First-principles data

Compound  Symmetry  Case  Method  Average isomer shift relative to InSb [mm/s]
BaCu₂Sb₃  I4/mmm  Mössbauer hyperfine parameters of 121Sb  r2SCAN+rVV10  -0.61
Sr2RhCu3Sb4  P-4m2  121Sb Mössbauer spectrum  r²SCAN  0.28